Calculated properties

CaMoF5 in C2/c by r2SCAN+U => electron effective mass m* 1.40 m_e
K4AgAu in I422, (100) surface by PBEsol => E_surf 0.07 J/m²
Ba13Sn8Si6As22 in I-42m, aluminum on the silicon site, 8i site at (0.08, 0.08, 0.6), under the growth conditions most favorable for the defect by r2SCAN+rVV10 with HSE06 band edges => energy of formation for net charge +1 with the electron chemical potential at the VBM 1.12 eV, energy of formation for net charge 0 with the electron chemical potential at the VBM 0.76 eV, energy of formation for net charge -1 with the electron chemical potential at the VBM 0.79 eV
Ni5Ge3 in C2/c by r²SCAN => modulus of elasticity in shear 64.8 GPa, Young's modulus (Y) 173 GPa, Poisson's coefficient ν 0.34, density 8.77 g cm⁻³, bulk modulus 177 GPa
Mn6Fe3Co2Ni in Cc by r²SCAN => mean density of states in a window of roughly ±0.4 eV centred on E_F 1.271 states/eV per atom, energy per atom referenced to the Cm-ordered phase with 67% unlike pairs 0.349 meV/atom
Ti2TaZn6 in P6/mmm by r²SCAN => nearest-neighbour Zn–Zn distance 2.43 angstrom, nearest-neighbour bond length d(Ta–Zn) 2.84 angstrom, nearest-neighbour bond length d(Ti–Zn) 2.84 angstrom
C12H12Br2CuN2 in C2/c by r2SCAN+rVV10 => m_h* (5° from c*) 5.8 m_e, hole effective mass along b 8.2 m_e, hole effective mass at 5 degrees from the crystallographic a direction 18 m_e
TiPt3Al in C2/c by r²SCAN => 46 component of the elastic stiffness tensor in Voigt notation -26.7 GPa
Y3Pd2In2 in Cmmm by r²SCAN => plasma energy 3.75 eV, root-mean-square Fermi velocity 5.09 ×10⁵ m/s, ρ_0λ product 19.5 ×10⁻¹⁶ Ω m², lowest plasma frequency ω_p 2.81 eV, ω_p,max 4.43 eV, resistivity × MFP along the best axis 14.3 ×10⁻¹⁶ Ω m²
CaCuN in P42/mmc, at a temperature of 600 K by r²SCAN => median group speed of heat-carrying modes in the direction of best heat conduction 2.7 km/s, median lifetime of heat-carrying phonons along the direction of highest thermal conductivity 1.9 ps
Ag3InAl2Se6(103) surface in I-4, 3 Ag termination above Se and, on the other side, 3 Se termination above In2Al by r2SCAN+rVV10 => average surface energy 0.49 J/m², mean surface stress (f_xx + f_yy)/2 (tension positive) 0.1 N/m
ordered Zr0.5Ti0.5S2 in C2/m by r2SCAN+rVV10 shifted to the HSE06 gap => calculated absorption onset relative to the band gap 0.36 eV, direct optical absorption onset E_onset at 10 μm⁻¹ 1.85 eV, optical absorption coefficient for vertical transitions at a wavelength of 589 nm 20 per μm, maximum theoretical PV efficiency for a 0.5-micrometer-thick absorber (direct absorption only) 24.5 %